Formula & Symmetry & Method & Remark & Bulk modulus divided by modulus of rigidity & Longitudinal speed of sound [km s⁻¹] & Transverse sound velocity [km s⁻¹] & Average sound velocity [km s⁻¹] & Θ$_{D}$ [K] & Minimum lattice thermal conductivity κ$_{min}$ [W/mK] \\
\hline
orthorhombic HfPtSi$_{2}$ & Cmcm & r2SCAN & metallic, and in good metals electrons carry most of the heat & 2.20 & 5.03 & 2.67 & 2.99 & 352 & 0.90 \\
tetragonal La$_{2}$ScPt$_{4}$Ge$_{3}$ & P$\bar{4}$m2 & r2SCAN & metallic, and in good metals electrons carry most of the heat & 4.98 & 3.78 & 1.50 & 1.70 & 186 & 0.51 \\